Li2GaVO4 (P-1, #2) was studied in r2SCAN+U, where its electron mass (at 3° from [011]) equals 3.0 m_e, its electron mass (at 20° from [1−11]) equals 4.9 m_e and its electron mass (at 19° from the normal to the bc plane) equals 9.9 m_e.
Li_Cd in CdCN2 (cadmium carbodiimide) (R-3m, #166) was studied in hybrid DFT (HSE06), where its transition level above valence band (0/-1) equals 0.09 eV and its transition level below conduction band (0/-1) equals 3.54 eV.
CsLiTeBrCl5 (P1, #1) was studied in PET-OMAD-S (machine-learned potential), where its shear modulus (Hill average) equals 4.55 GPa, its Young's modulus (Hill average) equals 12.17 GPa, its highest zone-centre vibration of the computed cell equals 299.3 cm⁻¹, its energy of mixing from CsLiTeCl6 and CsLiTeBr6 in the P312 structure equals -1.071 meV/atom, its Poisson's ratio (Hill average) equals 0.337 and its longitudinal speed of sound in a polycrystal equals 2.514 km/s.
Within r2SCAN+DMFT at 600 K with no U on the anions, dinickel orthosilicate spinel (double counting: following, kelvin: 600) is found to have a magnetic ions' share of the states at the poorer edge of the gap by DMFT, taken as 0 if there is no gap or a wide band sets it of 0.00 %.